Simulation summary

formula	space group	case	functional	remark	result
I-phase Cu2MoS4	-	-	r2SCAN+rVV10	-	E_exfol 19.5 meV Å⁻²; ionisation energy of a free-standing layer 5.92 eV; net sheet magnetisation of a free-standing layer 0 μB per nm²; calculated difference between the minimum direct gap and the fundamental band gap of the freestanding monolayer 0.42 eV; calculated band gap increase from bulk to freestanding monolayer 0.15 eV
SiPS2	P2/m	-	r2SCAN+rVV10	-	atomic volume 23.2 Å³/atom
BaTa2O2Cl8	P4nc	no spin	r2SCAN+rVV10	-	atomic volume 26.4 Å³/atom
Ba7(CN2)3F8	C2/m	-	DFT-r2SCAN	-	calculated minimum direct band gap 4.51 eV
Ba2MoO3F4	Cc	-	at 0 K, r2SCAN	-	largest clamped electro-optic coefficient 22.97 pm/V; clamped n³r along the optimal direction 150.0 pm/V; maximum clamped n³r/ε (ε along the applied field) 7.83 pm/V
RbScSnO4	Pm	-	DFT-HSE06	-	magnetic moment 0.00 Bohr magnetons per atom
MoTe2 doped to 10^20.7 cm⁻³ with niobium and grown at 800 °C with the anion chemical potential a fraction 0.6 of the way from the anion-poor to the anion-rich limit	-	-	r2SCAN	an upper limit	base-10 logarithm of the compensating charge per cubic centimeter 12
Sr2Pd2Al	Fdd2	-	DFT-r2SCAN	-	hyperbolic bandwidth 0.00 eV; C* (CIE L*C*h) 14; CIELAB L* 81; a* value -1; b* 14; smallest principal plasma frequency ħω_p 1.95 eV